Computed values

CaGeBi2 [I-42d, tetragonal] by r2SCAN+rVV10 -> formation energy -0.2 eV/atom
W-Mn-Ir compound WMnIr6 [P4/mmm, tetragonal] by r2SCAN -> magnetic moment 0.4 μB/atom
(H3O)Al(H5O2)F5·2H2O [Pc, monoclinic] by HSE06 -> electronic permittivity 1.98, refractive index 1.41, birefringence 0.042, reflectance below the gap 0.029, electronic polarisability 10.7 Å³ per formula unit
C14H10CuN2O11Sr [P-1, triclinic] by r2SCAN+rVV10 -> volume 10 Å³/atom
paraelectric Sn2P2S6, valence-band holes by r2SCAN + spin-orbit coupling -> Seebeck coefficient at 900 K (doping 1e+18 per cm³) 725 μV/K, Seebeck coefficient at 900 K (doping 1e+19 per cm³) 527 μV/K, Seebeck coefficient at 900 K (doping 1e+20 per cm³) 329 μV/K, Seebeck coefficient at 900 K (doping 1e+21 per cm³) 138 μV/K
α-quartz SiO2 [P3221], As on Si's site next to As on Si's site by HSE06 (remark: the host may rearrange around As_Si–As_Si(-2); shallow levels aren't counted) -> lowest stable charge -2 e
scandium iridium boride (ScIr4B4) [P42/nmc, tetragonal] by r2SCAN -> field gradient Vzz (Sc) -4.35 ×10²¹ V/m², field gradient's asymmetry (Sc) 0.00, quadrupole coupling size (Sc) 23.1 MHz, highest NQR line (Sc) 4.95 MHz, field gradient Vzz (B) 0.56 ×10²¹ V/m²
strontium iron aluminum oxide (Sr2FeAl3O8) [P21, monoclinic] by r2SCAN+U and HSE06 -> elastic constant (C11) 152 GPa, elastic constant (C12) 68.9 GPa, elastic constant (C13) 51.5 GPa, elastic constant (C22) 122 GPa, elastic constant (C23) 36.4 GPa, elastic constant (C33) 120 GPa
calcium fluoride (111) on a titanium dioxide (110) [P42/mnm] substrate by r2SCAN+rVV10 with HSE06 band edges -> valence offset (film less substrate) -2.18 eV, conduction offset (film less substrate) 3.93 eV
strontium magnesium hydride (SrMgH4) [Cmc21, orthorhombic] by r2SCAN -> rms displacement at 298 K (H, a) 0.164 Å, rms displacement at 298 K (H, b) 0.187 Å, rms displacement at 298 K (H, c) 0.167 Å
copper gold sulfide (CuAuS4) [P2/c, monoclinic], for T = 300 K by r2SCAN -> median free path (heat carriers) 91 nm, median speed (heat carriers) 2.2 km/s, median lifetime (heat carriers) 37 ps
cadmium arsenide (CdAs2) [P41212, tetragonal], for T = 300 K by r2SCAN+rVV10 -> lattice thermal conductivity (a) 4.1 W/(m K), lattice thermal conductivity (b) 4.1 W/(m K), lattice thermal conductivity (c) 3.7 W/(m K)
Cu-Zn-In compound Cu6Zn5In [Cmmm, orthorhombic] by r2SCAN -> width of hyperbolic range 0.00 eV, mean interband ε2 from 800 to 2500 nm 8.3
ScPS2 [C2/c] by PBEsol -> lowest optical phonon at the zone centre (negative if imaginary) -165.2 cm⁻¹
Pb5SnS5Te [P3m1], -1.5% biaxial strain in the (0001) plane, other dimensions held by rev-vdW-DF2 -> density of states within about 0.4 eV of the Fermi level 0.084 states/eV per atom, energy relative to the unstrained cell 3.649 meV/atom, mean in-plane stress, positive in tension -1.349 GPa
hafnium silicide (Hf5Si4) [Pnma, orthorhombic] by r2SCAN -> mean energy of a set of vacancies 2.16 eV